{"compound": "CrO8P2", "space_group": "C2/c, #15", "method": "DFT-r2SCAN", "magnetic Curie temperature [K]": 62, "magnetic ordering temperature in the mean-field approximation [K]": 121, "asymptotic Curie temperature [K]": 121, "spin-wave bandwidth [meV]": 59, "spin-wave stiffness [meV Å²]": 66, "exchange stiffness [pJ/m]": 0.37}
{"compound": "Co3NbO8", "space_group": "P1", "method": "r2SCAN+U", "magnetic Curie temperature [K]": 19, "magnetic ordering temperature in the mean-field approximation [K]": 44, "asymptotic Curie temperature [K]": -9.8, "spin-wave bandwidth [meV]": 44}
{"compound": "Br7FeRe", "space_group": "Pc, #7", "method": "r2SCAN+U+rVV10", "magnetic Curie temperature [K]": 80, "magnetic ordering temperature in the mean-field approximation [K]": 182, "asymptotic Curie temperature [K]": -237, "spin-wave bandwidth [meV]": 33, "spin-wave stiffness [meV Å²]": 191, "exchange stiffness [pJ/m]": 0.57}
{"compound": "CrF6FeK", "space_group": "C2/c, #15", "method": "r2SCAN+U", "magnetic Curie temperature [K]": 7.9, "magnetic ordering temperature in the mean-field approximation [K]": 27, "asymptotic Curie temperature [K]": 26, "spin-wave bandwidth [meV]": 8.2}
{"compound": "AlBr7Mo", "space_group": "Pc, #7", "method": "r2SCAN+U+rVV10", "magnetic Curie temperature [K]": 14, "magnetic ordering temperature in the mean-field approximation [K]": 23, "asymptotic Curie temperature [K]": 23, "spin-wave bandwidth [meV]": 11, "spin-wave stiffness [meV Å²]": 31, "exchange stiffness [pJ/m]": 0.08}
{"compound": "MoNi5", "space_group": "P-62m, #189", "method": "DFT-r2SCAN", "magnetic Curie temperature [K]": 25, "magnetic ordering temperature in the mean-field approximation [K]": 32, "asymptotic Curie temperature [K]": 32, "spin-wave bandwidth [meV]": 115}
{"compound": "ZnMn3O7", "space_group": "R-3", "method": "r2SCAN+U", "magnetic Curie temperature [K]": 45, "magnetic ordering temperature in the mean-field approximation [K]": 108, "asymptotic Curie temperature [K]": 108, "spin-wave bandwidth [meV]": 31, "spin-wave stiffness [meV Å²]": 10, "exchange stiffness [pJ/m]": 0.32}
{"compound": "CrF6InV", "space_group": "P312, #149", "method": "r2SCAN+U", "magnetic Curie temperature [K]": 16, "magnetic ordering temperature in the mean-field approximation [K]": 34, "asymptotic Curie temperature [K]": 34, "spin-wave bandwidth [meV]": 12, "spin-wave stiffness [meV Å²]": 6.2, "exchange stiffness [pJ/m]": 0.10}